Calculated properties

When Al2 Ti1 (Cmmm) is calculated with r2SCAN, the cell volume is 188.6 Å³ and the number of formula units Z is 4.
When Cu2InAlTeS3 (P1) is calculated with r2SCAN, the volume of the conventional unit cell is 173.8 Å³ and the number of formula units Z is 1.
When Co3 Ni2 Ru1 (P3m1) is calculated with PBEsol, the conventional cell volume (Z = 1) is 66.06 Å³.
When Al3 Bi1 O6 (P-3) is calculated with r²SCAN+rVV10, the conventional cell volume (Z = 2) is 226.8 Å³.